{"compound": "Zn3N2", "space_group": "R-3c, rhombohedral", "method": "HSE06 hybrid DFT", "unit cell volume (hexagonal axes, Z = 6) [Å³]": 339.9, "volume per atom [Å³]": 11.33}
{"compound": "Ba2V3O9", "space_group": "P2_1, monoclinic", "method": "r2SCAN+rVV10", "unit cell volume (28 atoms) [Å³]": 406.3}
{"compound": "BaSr4Sc", "space_group": "Amm2, orthorhombic", "method": "PET-OMat-S (machine-learned potential)", "unit cell volume [Å³]": 588.3, "number of formula units Z": 2, "volume per atom [Å³]": 49.03}
{"compound": "BaTiSi3O9", "space_group": "P-6c2, hexagonal", "method": "PBEsol, at 300 K with vibrations, on the crystal relaxed again in that", "unit cell volume (28 atoms) [Å³]": 376.9, "volume per atom [Å³]": 13.46}
{"compound": "fluorite TiO2", "space_group": "Fm-3m, cubic", "method": "WC", "unit cell volume [Å³]": 110.0, "number of atoms in the cell": 12, "volume per atom [Å³]": 9.168}
{"compound": "FeB2O4", "space_group": "C2/c", "method": "MS-B86bl", "remark": "not the ground state", "unit cell volume (Z = 4) [Å³]": 227.9}
{"compound": "NiV3O8", "space_group": "C2, monoclinic", "method": "r2SCAN+U", "unit cell volume [Å³]": 463.0, "number of formula units Z": 2, "volume per atom [Å³]": 19.29}
{"compound": "Ga2Al2GeO8", "space_group": "C2/m, monoclinic", "method": "GGA-PBEsol", "unit cell volume [Å³]": 267.5, "number of formula units Z": 2}
{"compound": "face-centered cubic Co", "method": "GGA-PBEsol", "unit cell volume [Å³]": 41.51, "number of atoms in the cell": 4}
{"compound": "tetragonal BaSnF4", "method": "r2SCAN+rVV10", "unit cell volume [Å³]": 200.8, "number of formula units Z": 2, "volume per atom [Å³]": 16.73}
{"compound": "ZrWMo2", "space_group": "Fm-3m, cubic", "method": "r2SCAN meta-GGA", "unit cell volume [Å³]": 269.2, "number of atoms in the cell": 16, "volume per atom [Å³]": 16.82}
{"compound": "Ba3Ga2Ge2", "space_group": "C2/m, monoclinic", "method": "r2SCAN meta-GGA", "unit cell volume (14 atoms) [Å³]": 440.4}